Computed values

With r2SCAN meta-GGA, we obtain for orthorhombic Pd3PtSn [#62] an electrons per atom (filled shells, Pd 4d) of 9.3, a band centre from the Fermi level (filled shells, Pd 4d) of -2.80 eV, an electrons per atom (filled shells, Pt 5d) of 9.1, a band centre from the Fermi level (filled shells, Pt 5d) of -2.89 eV, an electrons per atom (filled shells, Sn 5s) of 1.4 and a band centre from the Fermi level (filled shells, Sn 5s) of -8.11 eV.

Calculations on F-43m BP(111)B with a P2_1/m PbTi3O7(001) overlayer with r²SCAN+rVV10 with HSE06 band edges yield a valence offset (film less substrate) of -2.05 eV and a conduction offset (film less substrate) of -0.71 eV.

Calculations on orthorhombic BeZn2SSe2 [#44] with DFT (PBEsol) yield a hole mass (harmonic mean over directions) of 0.328 m_e, a shear modulus (Hill average) of 36.07 GPa, a Young's modulus (Hill average) of 93.15 GPa, a Poisson's ratio (Hill average) of 0.291 and a longitudinal speed of sound in a polycrystal of 5.108 km/s.

Calculations on a Cd-for-Cu substitution in hexagonal ZrAuCu [#187] (1 in 12) with DFT (PBEsol) yield a density of states within about 0.4 eV of the Fermi level of 0.573 states/eV per atom.